Simulation summary

* β-gallium monosulfide: LDA, Reuss's bound, as under hydrostatic pressure bulk modulus B0 29 GPa [experimental value: bulk modulus 37 GPa]
* Ba1 Cu2 Pd3 [#191]: r2SCAN meta-GGA bulk modulus B0 105 GPa
* Fe13 Si2 [#12]: SevenNet-l3i5 (machine-learned potential) bulk modulus B0 169 GPa
* Br3 Ga1 Rb1 [#12]: GGA-PBEsol bulk modulus B0 8 GPa